GGA-PBEsol gives Mn2SiGe (P21) an average distance from the Mn site to its 13 nearest neighbors of 2.606 Å.